Calculated properties

At the r²SCAN with the coupling to phonons level, orthorhombic Ni2Mg3Tb2 (Cmmm) shows a Sommerfeld coefficient γ (r2SCAN, SOC-corrected where applicable) of 14.33 mJ/(mol K²).
At the r²SCAN with the coupling to phonons level, HoRhGe (Pnma) shows a Sommerfeld coefficient γ (r2SCAN, SOC-corrected where applicable) of 3.75 mJ/(mol K²).
At the r²SCAN with the coupling to phonons level, trigonal Nb2Ti (P-3m1) shows a Sommerfeld coefficient γ (r2SCAN, SOC-corrected where applicable) of 17.32 mJ/(mol K²).
At the r²SCAN with the coupling to phonons level, trigonal Y3C2 (P-3m1) shows a Sommerfeld coefficient γ (r2SCAN, SOC-corrected where applicable) of 4.44 mJ/(mol K²).
At the r²SCAN with the coupling to phonons level, rhombohedral Sc5Se4S (R-3m) (spin-orbit: if heavy) shows a Sommerfeld coefficient γ (r2SCAN, SOC-corrected where applicable) of 21.61 mJ/(mol K²).